DFT results

| Compound | Symmetry | Method | Remark | Result |
|---|---|---|---|---|
| AgLaOS(001) deposited on Ba₅Ta₄O₁₅(0001) | - | r2SCAN+rVV10 with HSE06 band edges | - | valence offset (film less substrate) 2.00 eV; conduction offset (film less substrate) 0.05 eV |
| monoclinic Ir₃Ca₂Si₅ | C2/c | r2SCAN meta-GGA | - | mean interband ε2 from 800 to 2500 nm 30 |
| YZrCo2 | P4/mmm | r2SCAN meta-GGA | - | elastic constant (C11) 192 GPa; elastic constant (C12) 44.0 GPa; elastic constant (C13) 57.6 GPa; elastic constant (C33) 203 GPa; elastic constant (C44) 50.8 GPa; elastic constant (C66) 54.5 GPa |
| silver indium selenide (110) deposited on copper aluminum ditelluride (110) | - | r2SCAN+rVV10 | not checked against measurements | valence offset (film less substrate) -0.64 eV; conduction offset (film less substrate) -1.86 eV |
| orthorhombic Ga₂Pt₅Pd | Pbam | r2SCAN meta-GGA | - | electrons per atom (filled shells, Ga 4p) 2.1; band centre from the Fermi level (filled shells, Ga 4p) -4.75 eV |
| orthorhombic SnNa₂Br₄ | Cmmm | PET-OMat-S (machine-learned potential) | - | lowest optical phonon at the zone centre (negative if imaginary) 35.48 cm⁻¹ |
| orthorhombic W₂BiSmO₉ | Pnma | vdW-DF-cx | - | energy of formation -2.39 eV per atom |
| rhombohedral SnDy₃Na₃Se₈ | R3̄m | r2SCAN+rVV10 | - | energy of formation -1.65 eV per atom |
| tetragonal CdIn₂Se₄ (cadmium indium selenide) | P4̄2m | r2SCAN+rVV10 | - | isochoric specific heat at 298 K 0.254 J/(g K) |
| hexagonal Sr₃Ba₃As₄P₂ | P6̄2m | r2SCAN+rVV10 | - | rms displacement along one axis at 298 K (Ba) 0.100 Å; rms displacement along one axis at 298 K (Sr) 0.103 Å; rms displacement along one axis at 298 K (As) 0.107 Å; rms displacement along one axis at 298 K (P) 0.106 Å |
| GaInO₃ II | - | DFT (PBEsol) | - | elastic constant C33 278.3 GPa; elastic constant C44 92.47 GPa; Poisson's ratio (Hill average) 0.320; longitudinal speed of sound in a polycrystal 6.568 km/s; transverse speed of sound in a polycrystal 3.381 km/s; elastic Debye temperature 498.3 K |
| monoclinic U₃HgCs₂S₈ | Cm | r2SCAN+rVV10 | - | net spin moment (with spin-orbit coupling) 3.68 μB per formula unit |